SCAN+rVV10 run on YGa2Cu3O6 (C2/m) finished: ΔH_mix relative to YCuO2 (R-3m) and GaCuO2 (R-3m) = 55.97 meV per atom